DFT results

formula	space group	method	remark	result
ε-Ag3Sn	Pmmn	DFT-PBE	-	conventional cell volume (8 atoms) 155.4 Å³
tetragonal Hf2SnSiO8	I-4m2	PET-OMAD-S (machine-learned potential)	-	volume of the conventional unit cell (24 atoms) 284.3 Å³; volume per atom 11.84 Å³
AuAg2	P-3m1	EAM (force field)	-	volume of the unit cell (Z = 1) 50.66 Å³
orthorhombic WVO4	Cmmm	DFT-PBEsol	not the ground state	volume of the unit cell (Z = 2) 125.1 Å³
orthorhombic HfTaSi	Fmmm	SevenNet-l3i5 (machine-learned potential)	-	cell volume 417.1 Å³; number of atoms in the cell 24; volume per atom 17.38 Å³
orthorhombic RbAg2F6	Aea2	DFT-r2SCAN	-	unit cell volume 574.2 Å³; number of formula units Z 4; volume per atom 15.95 Å³
hexagonal Ba2Ag2SbAs	P-6m2	r2SCAN+rVV10	-	conventional cell volume (6 atoms) 175.6 Å³
cubic AuInPtSn	F-43m	MACE-MPA-0 (machine-learned potential)	-	volume of the conventional unit cell (16 atoms) 324.4 Å³
Cs2FeGe2O6	C2221	PBE+U	-	unit cell volume 826.8 Å³; number of formula units Z 4
monoclinic FeAsO3	P21/c	r2SCAN+U	-	cell volume (Z = 8) 625.2 Å³
Hf3NbRu2	I-4m2	DFT-PBEsol	-	unit cell volume (Z = 4) 421.1 Å³
monoclinic silver plumbite (Ag2PbO2)	C2/c	DFT-r2SCAN	-	cell volume 354.2 Å³; number of atoms in the cell 20; volume per atom 17.71 Å³
rhombohedral InGa3AsSb3	R3m	DFT (LDA)	-	unit-cell volume (hexagonal axes, 24 atoms) 668.4 Å³
HfZr2Se3Te3	P3m1	r2SCAN+D3(BJ)	-	unit cell volume (Z = 1) 252.1 Å³
tetragonal TiTaAl6	P4/mmm	EAM (force field)	-	unit cell volume (Z = 1) 134.3 Å³
trigonal InAl3Sb2P2	P3m1	DFT-r2SCAN	-	unit cell volume 208.9 Å³; number of atoms in the cell 8
Al7P3As2Sb2	R3m	DFT-PBEsol	-	cell volume (hexagonal axes, 42 atoms) 984.3 Å³
monoclinic CuCdAlS3	Cm	r2SCANh	-	unit-cell volume 245.4 Å³; number of atoms in the cell 12
Pt4Al3GaGe4	P-43m	AM05	-	unit-cell volume 208.1 Å³; number of atoms in the cell 12
rhombohedral Sc3VO6	R-3	DFT-HSE06	-	conventional cell volume (hexagonal axes) 686.4 Å³; number of atoms in the cell 60
monoclinic WMoS4	Pm	PET-OMAD-S+D3(BJ) (machine-learned potential)	-	unit cell volume 97.91 Å³; number of formula units Z 1; volume per atom 16.32 Å³
hexagonal Ba2CuO2(BO3)	P63/m	DFT-r2SCAN	-	unit-cell volume (Z = 2) 287.3 Å³
SrGa2O3S	R-3	r2SCANh	-	cell volume (hexagonal axes) 680.0 Å³; number of atoms in the cell 42
BaBeS4	P21/c	PET-MAD-S 1.6 (machine-learned potential)	-	volume of the unit cell 264.1 Å³; number of formula units Z 2; volume per atom 22.01 Å³
cubic perovskite calcium stannate	Pm-3m	rigid-ion Morse (force field)	-	unit cell volume (5 atoms) 64.69 Å³
trigonal Y7B3	P3	DFT-r2SCAN	-	unit-cell volume (Z = 8) 1941 Å³; volume per atom 24.26 Å³
cubic Ru2AlGe	Fm-3m	DFT-r2SCAN	-	unit cell volume 212.3 Å³; number of atoms in the cell 16
orthorhombic Ra2Sn	Pnma	DFT-r2SCAN	-	conventional cell volume (12 atoms) 584.6 Å³
tetragonal KNaO	P4/nmm	r2SCAN+rVV10	-	cell volume V (6 atoms) 95.46 Å³
tetragonal MnPt4Ni3	I4/mmm	DFT-PBEsol	-	volume of the conventional unit cell 208.4 Å³; number of formula units Z 2; volume per atom 13.03 Å³
trigonal LuYO3	P3m1	DFT-PBE	-	cell volume (Z = 1) 66.89 Å³
tetragonal calcium peroxide (CaO2)	I4/mmm	DFT-HSE06	-	unit cell volume 73.44 Å³; number of formula units Z 2